rhombohedral Sr2CaPd6PtB2 [R-3m]
functional: r2SCAN meta-GGA
CIELAB lightness: 78
a* value: 0.00
CIELAB b*: 3
C* value in CIELAB color space: 3